Calculated properties

We ran r2SCAN+U on Sn₂VF₆ (C2/c) and found that its magnetic transition temperature from mean-field theory (MFT) is 53 K, its TCW is -53 K, its magnon band width is 9.1 meV, its spin-wave velocity along the fastest direction is 3.7 km/s and its slowest spin-wave velocity vsw is 0.13 km/s.
When CaCuO₂ (P2₁/m) is calculated with r2SCAN, the magnetic transition temperature from mean-field theory (MFT) is 303 K and the TCW is -245 K.